EuBN (Cmcm, no. 63) was studied in r²SCAN, where its unit cell volume equals 158.6 Å³ and its number of formula units Z equals 4.
Within r²SCAN, WRu (P4/mmm, no. 123) is found to have a unit cell volume of 29.46 Å³ and a number of formula units Z of 1.
NdTe2 (P4/nmm) was studied in rev-vdW-DF2, where its unit cell volume (6 atoms) equals 182.9 Å³.
Within PET-MAD-S 1.6+D3(BJ) (machine-learned potential), Cu<sub>2</sub>CdSiSe<sub>4</sub> (I-42m, no. 121) is found to have a unit cell volume of 352.1 Å³ and a number of formula units Z of 2.
Within HSE, ScAu<sub>2</sub> (I4/mmm, no. 139) is found to have a unit cell volume (Z = 2) of 109.9 Å³ and a volume per atom of 18.32 Å³.
Ca2AuSb (I4/mmm) was studied in HSE, where its unit cell volume equals 212.7 Å³, its number of atoms in the cell equals 8 and its volume per atom equals 26.59 Å³.
Within MACE-MPA-0+D3(BJ) (machine-learned potential), HfSn<sub>3</sub>S<sub>3</sub>Se<sub>5</sub> (P3m1, no. 156) is found to have a unit cell volume of 291.1 Å³, a number of atoms in the cell of 12 and a volume per atom of 24.26 Å³.
Within GGA-PBEsol, La<sub>2</sub>RuRhGe<sub>2</sub> (P-4m2, no. 115) is found to have a unit cell volume (6 atoms) of 127.4 Å³.
FeTiO<sub>3</sub> (P-1, no. 2) was studied in r²SCAN+U, where its unit cell volume (10 atoms) equals 106.2 Å³.
Within rev-vdW-DF2, Ti<sub>2</sub>Si<sub>3</sub>C<sub>3</sub>Sn<sub>2</sub> (R3m, no. 160) is found to have a unit cell volume (hexagonal axes, Z = 3) of 472.3 Å³.
Within r²SCAN, NiSi<sub>3</sub>As (P-3m1, no. 164) is found to have a unit cell volume of 180.2 Å³ and a number of formula units Z of 2.
Within r²SCAN, Fe<sub>14</sub>CoSi (Cmmm, no. 65) is found to have a unit cell volume of 370.9 Å³ and a number of formula units Z of 2.
Within r²SCAN+rVV10, NaAgPdCl<sub>4</sub> (Pcca, no. 54) is found to have a unit cell volume (Z = 4) of 647.9 Å³ and a volume per atom of 23.14 Å³.
V<sub>3</sub>W (Fm-3m, no. 225) was studied in r²SCAN, where its unit cell volume (16 atoms) equals 222.0 Å³.
Within r²SCAN, Ti<sub>12</sub>AuSn<sub>3</sub> (Pmmm, no. 47) is found to have a unit cell volume of 281.9 Å³, a number of formula units Z of 1 and a volume per atom of 17.62 Å³.
TiSn<sub>2</sub>NbSe<sub>8</sub> (P3m1, no. 156) was studied in r²SCAN+D3(BJ), where its unit cell volume equals 289.9 Å³ and its number of atoms in the cell equals 12.
Within HSE, Ba2In (I4/mcm) is found to have a unit cell volume of 594.3 Å³, a number of atoms in the cell of 12 and a volume per atom of 49.52 Å³.
Within r²SCAN, In4Nb7Mo5O24 (Amm2) is found to have a unit cell volume (80 atoms) of 1204 Å³.
Within r²SCAN, MgZnSe2 (I-42d) is found to have a unit cell volume of 391.7 Å³ and a number of formula units Z of 4.
B<sub>5</sub>CN (C2, no. 5) was studied in r²SCAN, where its unit cell volume equals 195.2 Å³ and its number of atoms in the cell equals 28.
Within OFR2, Ru7Al (Fm-3m) is found to have a unit cell volume of 431.9 Å³ and a number of formula units Z of 4.
RbAg2VCl8 (P-1) was studied in r²SCAN+rVV10, where its unit cell volume equals 292.7 Å³, its number of formula units Z equals 1 and its volume per atom equals 24.39 Å³.
Within r²SCAN+rVV10, CuAu-ordered InGaSb<sub>2</sub> is found to have a unit cell volume of 126.2 Å³ and a number of formula units Z of 1.
Rh<sub>2</sub>CuGa (Fm-3m, no. 225) was studied in GGA-PBEsol, where its unit cell volume equals 206.8 Å³, its number of formula units Z equals 4 and its volume per atom equals 12.93 Å³.
Within GGA-PBEsol, Au<sub>2</sub>CuBi (Fm-3m, no. 225) is found to have a unit cell volume of 301.8 Å³, a number of atoms in the cell of 16 and a volume per atom of 18.86 Å³.
ZrCo<sub>2</sub> (Fd-3m, no. 227) was studied in GGA-PBEsol, where its unit cell volume (24 atoms) equals 315.6 Å³ and its volume per atom equals 13.15 Å³.
Within GGA-PBEsol, monoclinic BeHgZn2Te4 (beryllium mercury zinc telluride) (C2) is found to have a unit cell volume (Z = 4) of 893.0 Å³ and a volume per atom of 27.91 Å³.
Within PET-OMat-S (machine-learned potential), Ir<sub>5</sub>RhPt<sub>2</sub>Al<sub>8</sub> (Fmmm, no. 69) is found to have a unit cell volume of 893.8 Å³, a number of atoms in the cell of 64 and a volume per atom of 13.96 Å³.
CdNiOS (P4/nmm, no. 129) was studied in BLYP, where its unit cell volume (Z = 2) equals 137.6 Å³ and its volume per atom equals 17.20 Å³.
Within HSE, Rb<sub>2</sub>CuAuBr<sub>6</sub> (I4/mmm, no. 139) is found to have a unit cell volume (20 atoms) of 668.0 Å³.
LaCrZnAl<sub>3</sub> (Pmma, no. 51) was studied in GGA-PBE, where its unit cell volume equals 230.3 Å³ and its number of atoms in the cell equals 12.
Within GGA-PBEsol, CsRbMgI4 (I4mm) is found to have a unit cell volume (14 atoms) of 610.6 Å³.